Calculated properties

At the r²SCAN level, Zn6Mg2Ca (space group Immm) shows a colour CIELAB (L*) of 89, a colour CIELAB (a*) of 0.00, a colour CIELAB (b*) of 2 and a colour CIELAB (C*) of 2.